Computed values

We ran r2SCAN with HSE06's shift on amorphous Ge₉Sb₄₀Te₅₁ (remark: a learned potential made the glass) and found that its real part of the refractive index at 1550 nm is 5.368.

When K1 Mn8 O16 (P1̄, no. 2) is calculated with r2SCAN+U, the Vzz(K) is 0.46 ×10²¹ V/m², the ηQ(K) is 0.74, the magnitude of the K quadrupole coupling constant is 0.676 MHz and the max. NQR freq. (K) is 0.368 MHz.

We ran DFT (LDA) on ordered Mg₀.₅Zn₀.₅Se (P4̄m2, no. 115) ((1,1) superlattice) and found that its average volume per atom is 23.3 A^3/atom.

We ran DFT (r2SCAN) on F6 Mg1 Nb1 (C2/m, no. 12) and found that its Vzz(Mg) is -0.34 ×10²¹ V/m², its ηQ(Mg) is 0.17, its magnitude of the Mg quadrupole coupling constant is 1.63 MHz, its max. NQR freq. (Mg) is 0.485 MHz, its Vzz(Nb) is -12.5 ×10²¹ V/m² and its ηQ(Nb) is 0.82.